Compound	Symmetry	Functional	Remark	Result
Sc<sub>2</sub>Fe<sub>3</sub>CrSi<sub>4</sub> (scandium iron chromium silicide)	Pma2	PBE	another spin order may be lower	magnetic moment 1.94 μB per formula unit
intermetallic Ni<sub>2</sub>AuAg	Pmm2	PBEsol	another spin order may be lower	magnetic moment 0.66 μB/formula unit
BaAu<sub>2</sub>Se<sub>2</sub> (barium gold selenide)	Fmmm	r2SCAN	-	M<sub>tot</sub> per f.u. 0.00 μ_B
BiMnF6	R-3	PBEsol	doubtful: it relaxed to a cell whose proportions differ from the given one's by over 8%; another spin order may be lower	magnetic moment 4.0 μB/formula unit
SbVTe4	P-6m2	LDA	another spin order may be lower	total spin moment 0.81 μB per formula unit
double perovskite Ba<sub>2</sub>LuSbO<sub>6</sub>	-	r2SCAN0	-	total magnetic moment 0.00 μB/formula unit
K<sub>2</sub>SrNi(NO<sub>2</sub>)<sub>6</sub>	Fm-3	r2SCAN+U	-	total magnetic moment 2.00 μB per formula unit
brownmillerite-type Sr<sub>2</sub>MnAlO<sub>5</sub>	-	r2SCAN+U	-	magnetic moment 0.00 μB per formula unit
hexagonal Sc1 Se2 Te2 V1	P-6m2, no. 187	LDA	another spin order may be lower	net magnetic moment 1.15 μB/formula unit
Cs<sub>2</sub>NaCrCl<sub>6</sub> (cesium sodium chromium chloride)	Fm-3m	r2SCAN+U+rVV10	-	total magnetic moment 0.00 μB/formula unit
C15 ZrZn<sub>2</sub>	Fd-3m	optB86b-vdW	-	total magnetic moment 0.83 μB per formula unit
intermetallic Fe<sub>3</sub>Al	R-3m	r2SCAN	-	magnetic moment 7.6 μB/formula unit
Ga<sub>8</sub>Sb<sub>7</sub>As	F-43m	r2SCAN+rVV10	-	net moment 0.00 μB/formula unit
HfZr3Ir4Sb4	P-43m	r2SCAN	-	net magnetic moment 0.00 μB/formula unit
Cs<sub>5</sub>Y<sub>6</sub>CuSe<sub>12</sub> (cesium yttrium copper selenide)	P-62m	r2SCAN+rVV10	-	magnetic moment per formula unit 0.00 μB
Nd<sub>3</sub>Cu<sub>2</sub>Hf(PO<sub>4</sub>)(SO<sub>4</sub>)<sub>3</sub>(TeO<sub>3</sub>)<sub>4</sub>	P1	r2SCAN+U	4f moments left out	magnetic moment per formula unit 0.00 μB